HSE06+D3 gives merenskyite (palladium ditelluride) a unit cell volume of 68.13 Å³, a number of atoms in the cell of 3 and a volume per atom of 22.71 Å³.
PET-OMAD-S (machine-learned potential) predicts that K3SeH (space group Pm-3m) has a unit cell volume of 132.0 Å³ and a number of formula units Z of 1.
r2SCAN gives Ca₂ZnIrO₆ (calcium zinc iridium oxide) (space group P2₁/c) a unit cell volume of 230.8 Å³ and a number of formula units Z of 2.
r2SCAN+rVV10 predicts that Co2 In1 Ir2 Na1 S8 (space group P1̄) has a unit cell volume (14 atoms) of 256.8 Å³.
PBEsol predicts that Zr2C (space group Pnma) has a unit cell volume (12 atoms) of 200.2 Å³.
r2SCAN predicts that Ba2Mg2ScBi4 (space group C2/m) has a unit cell volume (18 atoms) of 595.5 Å³ and a volume per atom of 33.08 Å³.
HSE06 gives As1 Ge2 O32 Rh1 Sn12 (space group Fmmm) a unit cell volume of 2189 Å³ and a number of atoms in the cell of 192.
r2SCAN predicts that the Tb-Cu-Ga compound Tb₃CuGa₃ (space group C2/m) has a unit cell volume (Z = 4) of 610.1 Å³.
r2SCAN gives MnP-type molybdenum monoarsenide (space group Pnma) a unit cell volume (8 atoms) of 130.3 Å³ and a volume per atom of 16.29 Å³.
MEAM (force field) gives the Co-Pd compound Co₇Pd (space group P6̄m2) a unit cell volume of 94.55 Å³ and a number of formula units Z of 1.
MACE-MPA-0 (machine-learned potential) predicts that the Ta-Nb-W-Cu compound TaNb₂W₄Cu (space group R3̄m) has a unit cell volume (hexagonal axes, 24 atoms) of 393.7 Å³.
HSE06 predicts that Au1 Ge4 P2 (space group C2/m) has a unit cell volume of 277.7 Å³ and a number of formula units Z of 2.